With LAK, we obtain for Zr₂TaRh (space group P4/mmm) a unit-cell volume of 79.58 Å³, a number of formula units Z of 1 and a volume per atom of 19.90 Å³.

With DFT-PBEsol, we obtain for Ta₂Ti₂Cu₃ (space group P3m1) a cell volume of 100.8 Å³ and a number of formula units Z of 1.